First-principles data

K₂UZrO₆ (space group No. 225) | GGA-PBEsol | clamped-ion dielectric permittivity ε(∞) 5.03 | lowest Γ-point optical vibrational wavenumber 69 1/cm | highest optical phonon frequency for q → 0 including the nonanalytic term 828 1/cm | max. principal BEC of Zr 7.35 e | highest principal index of refraction 2.24
BaH₂ (space group No. 225) | r²SCAN | mass density 3.64 g/cc | E_compound − E_competing phases 41 meV/atom | atomisation energy per atom 2.83 eV/atom; vs lab value: BaH2 (orthorhombic, Pnma): density 4.16 g/cm³ (298 K)
CaPdZn (space group No. 62) | r²SCAN | Bader charge on Pd -1.24 e
AcSCl (space group No. 29) | HSE | calculated lowest direct bandgap 4.35 eV
Ta₃PtB₄ (space group No. 187) | GGA-PBE | mass density 14.39 g/cc | E_compound − E_competing phases 67 meV/atom | atomisation energy per atom 7.54 eV/atom | total DOS at the Fermi energy 0.42 per eV per atom
YBC (space group No. 63) | r²SCAN+rVV10 | E_compound − E_competing phases 52 meV/atom | total DOS at the Fermi energy 0.18 per eV per atom
AlSbO₄ (space group No. 155) | r²SCAN+rVV10 | E_form -1.97 eV/atom
Mn₂FeGe (space group No. 123) | r²SCAN | noncollinear stabilization energy relative to the most stable collinear configuration 36.7 meV per magnetic atom | energy gain of noncollinear order at fixed geometry 45.9 meV per magnetic atom | noncoplanar energy gain ΔE vs. the lowest collinear or coplanar spin arrangement 0.0 meV per magnetic atom | energy gain ΔE of the lowest spin order identified, collinear or noncollinear, vs. the candidate's own order 36.7 meV per magnetic atom | spin-spin angle θij of the nearest noncollinear pair 69 degrees | net magnetic moment per magnetic atom with unconstrained spin directions 1.59 Bohr magnetons